r2SCAN+U run on Ca4Fe9O17 (P1, triclinic) finished: cell volume (30 atoms) = 355.8 Å³, volume per atom = 11.86 Å³
DFT (LDA) run on SnGeBi4S8 (C2/m, monoclinic) finished: volume of the unit cell (28 atoms) = 656.4 Å³
DFT-PBEsol run on Cd2ZnS2Se (P3m1, trigonal) finished: cell volume V = 143.8 Å³, number of formula units Z = 1
r2SCAN+rVV10 run on GeSi3C4 (Pmm2, orthorhombic) finished: unit cell volume = 90.79 Å³, number of formula units Z = 1
DFT-r2SCAN run on CoNi3Si8 (Cmmm, orthorhombic) finished: unit cell volume = 305.8 Å³, number of atoms in the cell = 24, volume per atom = 12.74 Å³
DFT-PBE run on SiSn (P-3m1, trigonal) finished: volume of the conventional unit cell = 110.2 Å³, number of atoms in the cell = 4
HSE06+D3 run on Ag2ZnSnSe3S (Cm, monoclinic) finished: conventional cell volume (16 atoms) = 391.4 Å³
PET-OMat-S (machine-learned potential) run on Sn3SiC4 (P-43m) finished: cell volume V = 117.7 Å³, number of formula units Z = 1, volume per atom = 14.71 Å³
DFT-r2SCAN run on HgP (R-3m, rhombohedral) finished: unit-cell volume (hexagonal axes) = 290.0 Å³, number of atoms in the cell = 12
DFT-r2SCAN run on hexagonal Sc3In (P63/mmc) finished: conventional cell volume = 185.1 Å³, number of formula units Z = 2
DFT-PBE run on Pa2IrSb4 (P-4m2) finished: cell volume (7 atoms) = 178.2 Å³
DFT-PBE run on zinc-blende SnGe finished: volume of the unit cell (8 atoms) = 240.2 Å³
DFT-HSE06 run on Ba2AlInSn2H2 (Pm) finished: unit cell volume (8 atoms) = 204.0 Å³
DFT-r2SCAN run on Ba3N2 (R-3c, rhombohedral) finished: unit cell volume (hexagonal axes, 30 atoms) = 794.4 Å³, volume per atom = 26.48 Å³
DFT-r2SCAN run on BaCu2SnS4 (C2, monoclinic) finished: volume of the unit cell (Z = 2) = 386.6 Å³, volume per atom = 24.16 Å³
HSEsol run on orthorhombic K3SbS4 finished: unit cell volume = 916.8 Å³, number of formula units Z = 4